First-principles data

* CsKMo3O10 (P-1): HSE06 hybrid DFT calculated band gap 4.8 eV
* Pd$_{2}$SnBi (Pbcm, no. 57): r2SCAN meta-GGA density of states at the Fermi energy 0.47 per eV per atom